DFT results

Calculations on Sc$_{5}$CuGa$_{4}$ (P4/mmm) with DFT (r2SCAN) yield a σ$_{abs}$/V for a small spherical nanoparticle in water at λ = 400–700 nm of 14 μm²/μm³ and a σ$_{abs}$/V for a small spherical nanoparticle in water at λ = 700–1350 nm of 4.5 μm²/μm³.
Calculations on KCaI3 (R-3) with DFT-PBEsol yield a static dielectric constant ε$_{0}$ of 6.
Calculations on Cu2ZnGeTe3Se (Amm2) (Cm order with 42% unlike pairs) with BEEF-vdW (remark: doubtful: it includes the strain energy of another functional's geometry) yield an E$_{f}$ of -0.2 eV per atom.
Calculations on BaCo2Si2O7 (C2/c) with r2SCAN+U yield a total magnetic moment per atom of 0.0 Bohr magnetons per atom.
With DFT (r2SCAN), we obtain for VZn5 (Cmmm) a single-crystal elastic constant C44 of 74.6 GPa, a single-crystal elastic constant C55 of 58.0 GPa and a single-crystal elastic constant C66 of 83.0 GPa.
Calculations on RbAgF5 (C2/m) with hybrid DFT (HSE06) (remark: doubtful: it relaxed to a cell whose proportions differ from the given one's by over 8%) yield a volume of 17 A^3/atom.
With DFT (r2SCAN), we obtain for Bi$_{2}$HfF$_{11}$ (Ibam) an imaginary part of the interband dielectric function at 3 eV of 0.31 and an imaginary part of the interband dielectric function at 5 eV of 1.0.
Calculations on CaNi2Pd (R-3m) with DFT (r2SCAN) yield a saturation magnetic polarisation J$_{s}$ of 0.19 T and a DOS spin polarization at E$_{F}$ of -54 %.
Calculations on Mg$_{6}$Pd$_{2}$Au (P4$_{2}$/mnm) with DFT (r2SCAN) yield a nearest-neighbour Mg–Au distance of 2.71 Å and a nearest-neighbour Mg–Pd distance of 2.81 Å.
Calculations on ordered Mg$_{0.5}$Zn$_{0.5}$Te (Pmn2$_{1}$) (300 K) with r2SCAN+rVV10 yield a grain-interior phonon thermal conductivity parallel to a at 100 nm grain size of 4.8 W/m·K, a κ$_{L}$ ∥ b (within one 100 nm grain) of 3.8 W/m·K and a phonon thermal conductivity in the c direction inside one 100 nm grain of 3.8 W/m·K.
Calculations on Cs2I3O8(IO3) (P63) with hybrid DFT (HSE06) yield a high-frequency dielectric constant of 3.43, a refr. index of 1.85, a birefringence δ of 0.119, a below-gap reflectance of 0.089 and an optical polarizability of 34.3 Å³ per formula unit.
With r2SCAN + SOC, we obtain for KSn (I4$_{1}$/acd) a valence-band spin splitting of 0.00 meV, a valence-band spin-splitting coefficient α of 0.00 eV Å, a spin splitting of the conduction band of 0.00 meV and a coefficient α of the linear-in-k spin splitting in the conduction band of 0.00 eV Å.
With DFT (r2SCAN), we obtain for MgNbRuIr (F-43m) a R(450 nm) of 59 %, a R(550 nm) of 51 %, a R(633 nm) of 56 % and a R(650 nm) of 56 %.
Calculations on PdTeI$_{2}$ (P$\bar{1}$) with hybrid DFT (HSE06) yield a calculated minimum vertical gap between the valence and conduction bands of 1.13 eV, a calculated band-gap energy (incl. SOC) of 0.49 eV and a calculated lowest direct energy gap with spin–orbit effects of 1.11 eV.
With rVV10, we obtain for C$_{6}$Cl$_{8}$O$_{4}$ (P$\bar{1}$) (P = 3 GPa) (remark: doubtful) an orientationally averaged effective hole mass (harmonic average) of 3.327 mₑ.
With DFT (r2SCAN), we obtain for CaLaPd$_{5}$P$_{2}$ (P4/mmm) a number of electrons in occupied 5d states per La atom of 2.1, an occupied La 5d band centre relative to E$_{F}$ of -3.48 eV, a number of electrons in occupied 4f states per La atom of 0.2, an occupied La 4f band centre relative to E$_{F}$ of -2.77 eV, a number of electrons in occupied 4d states per Pd atom of 9.4 and an occupied Pd 4d band centre relative to E$_{F}$ of -3.25 eV.